Computed values

monoclinic Nb2Te [C2/m, no. 12]; r²SCAN; average interband ε_2 from 800 to 2500 nm: 34.9; ⟨σ_abs⟩/V over the 700–1350 nm band for a small sphere in H₂O: 3.8 μm² per μm³; ⟨σ_abs⟩/V over the 400–700 nm band for a small sphere in H₂O: 12.1 μm² per μm³